- monoclinic Sc2GaPO7 [Cm, no. 8]: LDA volume of the unit cell (Z = 2) 257.6 Å³
- tetragonal W2TaB2 [P4/mbm, no. 127]: MS1 volume of the unit cell 117.2 Å³, number of atoms in the cell 10, volume per atom 11.72 Å³
- CdZnTe2 [P63mc]: MACE-MPA-0+D3(BJ) (machine-learned potential) volume of the unit cell 254.3 Å³, number of atoms in the cell 8
- cubic Ca3NP [Pm-3m, no. 221]: r2SCAN volume of the unit cell 104.5 Å³, number of atoms in the cell 5
- trigonal SrMn2Sb2 [P-3m1, no. 164]: MS-B86bl (remark: not the ground state; doubtful: it relaxed to a cell whose proportions differ from the given one's by over 8%) volume of the unit cell 146.4 Å³, number of formula units Z 1, volume per atom 29.27 Å³
- rhombohedral LiIrO3 [R3c, no. 161]: r2SCAN volume of the unit cell (hexagonal axes, 30 atoms) 288.0 Å³
- CdSe [Fm-3m]: r2SCAN volume of the unit cell 183.3 Å³, number of atoms in the cell 8, volume per atom 22.91 Å³
- trigonal SbSiI7 [P-3, no. 147]: r²SCAN+rVV10 volume of the unit cell 772.2 Å³, number of formula units Z 2, volume per atom 42.90 Å³
- monoclinic Al4SeS5 [Cm, no. 8]: HSE06+D3(BJ) volume of the unit cell 384.2 Å³, number of atoms in the cell 20, volume per atom 19.21 Å³
- tetragonal NaAlGe [P4/nmm, no. 129]: WC volume of the unit cell 127.9 Å³, number of formula units Z 2
- rhombohedral CrBr3: r2SCAN volume of the unit cell (hexagonal axes) 677.0 Å³, number of formula units Z 6
- Zn2OCl2 [Fddd]: MACE-MPA-0+D3(BJ) (machine-learned potential) volume of the unit cell (Z = 8) 683.2 Å³
- tetragonal HfTiO4 [I4_1/a, no. 88]: PET-OMAD-S (machine-learned potential) volume of the unit cell (24 atoms) 250.4 Å³
- Sr3Ir2O9 [Cm]: r2SCAN volume of the unit cell 355.6 Å³, number of atoms in the cell 28
- trigonal CsKTiF6 [P312, no. 149]: r2SCAN volume of the unit cell 195.6 Å³, number of formula units Z 1, volume per atom 21.73 Å³
- rhombohedral NiRhAl2 [R3m, no. 160]: PET-OMat-S (machine-learned potential) volume of the unit cell (hexagonal axes, Z = 3) 166.0 Å³
- orthorhombic LiLa2Ni2N3 [Immm, no. 71]: r2SCAN volume of the unit cell 266.2 Å³, number of formula units Z 2, volume per atom 16.64 Å³
- orthorhombic NbV5 [Cmmm, no. 65]: PET-OMAD-S (machine-learned potential) volume of the unit cell (Z = 2) 164.9 Å³
- MnFe5Ga2 [I4/mmm]: PBEsol volume of the unit cell (Z = 2) 184.4 Å³, volume per atom 11.53 Å³
- rhombohedral Zn2STe [R3m, no. 160]: PBEsol volume of the unit cell (hexagonal axes) 281.6 Å³, number of atoms in the cell 12
- monoclinic Na2NiFeO4 [C2/m, no. 12]: r²SCAN+U volume of the unit cell 163.5 Å³, number of formula units Z 2, volume per atom 10.22 Å³
- Bi2MoO6 [P21/c]: r²SCANh volume of the unit cell 2182 Å³, number of atoms in the cell 144, volume per atom 15.15 Å³
- tetragonal Ca2Ir2GaSi [P4mm, no. 99]: PBEsol volume of the unit cell (Z = 1) 119.7 Å³
- monoclinic FeRu(PO4)2 [C2/m, no. 12]: r²SCAN+U volume of the unit cell 271.7 Å³, number of formula units Z 2
- tetragonal ZrMoO4 [I4_1/amd, no. 141]: r²SCAN+U+rVV10 volume of the unit cell (24 atoms) 251.0 Å³
- B20 CoSi [P2_13, no. 198]: PBE volume of the unit cell 86.98 Å³, number of formula units Z 4
- orthorhombic Ba2TlN [Cmcm, no. 63]: r²SCAN+rVV10 volume of the unit cell (16 atoms) 472.0 Å³, volume per atom 29.50 Å³
- wurtzite InSb: PBEsol+D3 volume of the unit cell (4 atoms) 134.8 Å³
- HfMoN2 [P-3m1]: PBEsol volume of the unit cell (4 atoms) 42.73 Å³, volume per atom 10.68 Å³
- trigonal W2VSe4Te2 [P3m1, no. 156]: rev-vdW-DF2 volume of the unit cell (9 atoms) 203.3 Å³
- orthorhombic Cu2HgPbS2Te2 [Fmm2, no. 42]: PBEsol volume of the unit cell (Z = 4) 824.5 Å³
- monoclinic Cs2US3 [C2/m, no. 12]: r²SCAN+rVV10 volume of the unit cell (24 atoms) 780.0 Å³